We ran PET-OMat-S (machine-learned potential) on MgAsSe2Br (C2/m, No. 12) and found that its Hill-averaged shear modulus G_H is 12.98 GPa, its Young's modulus (Voigt–Reuss–Hill average) is 31.77 GPa, its isotropic Poisson ratio (VRH) is 0.224, its longitudinal sound velocity v_l (polycrystalline) is 2.934 km/s, its isotropic aggregate V_S is 1.749 km/s and its elastic Debye temperature θ_D is 193.6 K.
We ran WC on the scandium tantalum boride ScTaB4 (P6/mmm, No. 191) and found that its density of states within about 0.2 eV of the Fermi energy is 0.151 states/eV per atom.
When Cu3Nb(PO4)4 (Pm) is calculated with DFT (r2SCAN), the V_zz(Nb) is 16.0 ×10²¹ V/m², the asymmetry parameter of the electric field gradient at Nb is 0.02, the magnitude of the Nb quadrupole coupling constant is 124 MHz and the highest-frequency Nb NQR line is 20.7 MHz.
We ran DFT (r2SCAN) on the Ba-Pt-Al compound BaPtAl (Pnma, No. 62) and found that its absorption cross section per unit volume of a small sphere in water from 400 to 700 nm is 29 μm²/μm³ and its absorption cross section per unit volume of a small sphere in water from 700 to 1350 nm is 6.1 μm²/μm³.
We ran r2SCAN+rVV10 on I4/mmm ZrH2(101) on Fm-3m CsF(100) and found that its shortest interatomic distance across the interface is 2.22 Å and its interfacial dipole energy is 3.63 eV.
When β-B2O3 (Cmc21, No. 36) is calculated with DFT (r2SCAN), the V_zz(B) is -1.05 ×10²¹ V/m², the asymmetry parameter of the electric field gradient at B is 0.22, the magnitude of the B quadrupole coupling constant is 1.03 MHz and the highest-frequency B NQR line is 0.520 MHz.
We ran DFT (r2SCAN) on CaScSe2 (P4/nmm) and found that its Ca-3d N(E_F) per eV per Ca atom is 0.097, its Sc-3d N(E_F) per eV per Sc atom is 1.15 and its Se-4p N(E_F) per eV per Se atom is 0.040.
When TiNb3O6 (R-3) is calculated with DFT (r2SCAN), the D_calc is 5.37 g/cm3, the decomposition energy (negative if stable) is -53 meV atom⁻¹ and the cohesive energy per atom is 6.89 eV/atom.